Simulation summary

Calculations on HgC3NH4Br2 [P-1] with r²SCAN+rVV10 yield a cell volume (Z = 2) of 327.6 Å³.